DFT results

Li2SbBS4 [Pmn21] | r²SCAN shifted to the HSE06 gap | calculated absorption threshold measured from the band-gap energy: 0.50 eV | direct absorption edge (α = 10 μm⁻¹): 2.53 eV | linear absorption coefficient (direct transitions, 589 nm): 0.00 per μm | ideal solar conversion efficiency of a 0.5 micron thick PV cell without phonon-assisted absorption: 12.4 %
Tl<sub>3</sub>La<sub>2</sub>NpSe<sub>6</sub> [No. 12] | r²SCAN+rVV10 shifted to the HSE06 gap | calculated absorption threshold measured from the band-gap energy: 0.04 eV | direct absorption edge (α = 10 μm⁻¹): 2.25 eV
Na2FeTeO6 [R3] | r²SCAN+U shifted to the HSE06 gap | calculated absorption threshold measured from the band-gap energy: 0.12 eV | direct absorption edge (α = 10 μm⁻¹): 1.71 eV | ideal solar conversion efficiency of a 0.5 micron thick PV cell without phonon-assisted absorption: 20.0 %
Fe<sub>2</sub>VCl<sub>8</sub> [No. 12] | r²SCAN+U+rVV10 shifted to the HSE06 gap | calculated absorption threshold measured from the band-gap energy: 0.27 eV | direct absorption edge (α = 10 μm⁻¹): 2.21 eV | linear absorption coefficient (direct transitions, 589 nm): 0.014 per μm | ideal solar conversion efficiency of a 0.5 micron thick PV cell without phonon-assisted absorption: 13.6 %
TlIrCl<sub>6</sub> [No. 166] | r²SCAN+rVV10 shifted to the HSE06 gap | calculated absorption threshold measured from the band-gap energy: 0.27 eV | direct absorption edge (α = 10 μm⁻¹): 2.21 eV | linear absorption coefficient (direct transitions, 589 nm): 1.3 per μm | ideal solar conversion efficiency of a 0.5 micron thick PV cell without phonon-assisted absorption: 18.2 %
CsTiVF6 [Imma] | r²SCAN+U shifted to the HSE06 gap | calculated absorption threshold measured from the band-gap energy: 0.25 eV | direct absorption edge (α = 10 μm⁻¹): 2.24 eV | linear absorption coefficient (direct transitions, 589 nm): 4.8 per μm | ideal solar conversion efficiency of a 0.5 micron thick PV cell without phonon-assisted absorption: 16.0 %
Ba<sub>4</sub>AsH<sub>5</sub> [No. 12] | r²SCAN+rVV10 shifted to the HSE06 gap | calculated absorption threshold measured from the band-gap energy: 0.43 eV | direct absorption edge (α = 10 μm⁻¹): 2.55 eV | linear absorption coefficient (direct transitions, 589 nm): 0.00 per μm | ideal solar conversion efficiency of a 0.5 micron thick PV cell without phonon-assisted absorption: 13.8 %
Fr2VS2 [Ibam] | r²SCAN+rVV10 shifted to the HSE06 gap | calculated absorption threshold measured from the band-gap energy: 0.09 eV | direct absorption edge (α = 10 μm⁻¹): 1.73 eV | linear absorption coefficient (direct transitions, 589 nm): 1.9 per μm | ideal solar conversion efficiency of a 0.5 micron thick PV cell without phonon-assisted absorption: 29.9 %
NaTcCl<sub>5</sub> [No. 15] | r²SCAN+rVV10 shifted to the HSE06 gap | calculated absorption threshold measured from the band-gap energy: 0.25 eV | direct absorption edge (α = 10 μm⁻¹): 3.03 eV | linear absorption coefficient (direct transitions, 589 nm): 0.00 per μm | ideal solar conversion efficiency of a 0.5 micron thick PV cell without phonon-assisted absorption: 11.4 %
AgAlSeS [Cc] | r²SCAN shifted to the HSE06 gap | calculated absorption threshold measured from the band-gap energy: 0.18 eV | direct absorption edge (α = 10 μm⁻¹): 4.14 eV | linear absorption coefficient (direct transitions, 589 nm): 0.00 per μm | ideal solar conversion efficiency of a 0.5 micron thick PV cell without phonon-assisted absorption: 6.5 %
La<sub>3</sub>AlTiSe<sub>7</sub> [No. 173] | r²SCAN+rVV10 shifted to the HSE06 gap | calculated absorption threshold measured from the band-gap energy: 0.03 eV | direct absorption edge (α = 10 μm⁻¹): 1.34 eV | linear absorption coefficient (direct transitions, 589 nm): 0.33 per μm | ideal solar conversion efficiency of a 0.5 micron thick PV cell without phonon-assisted absorption: 26.4 %
BiInTe [No. 62] | r²SCAN+rVV10 shifted to the HSE06 gap | calculated absorption threshold measured from the band-gap energy: 0.08 eV | direct absorption edge (α = 10 μm⁻¹): 1.70 eV | linear absorption coefficient (direct transitions, 589 nm): 26 per μm | ideal solar conversion efficiency of a 0.5 micron thick PV cell without phonon-assisted absorption: 28.3 %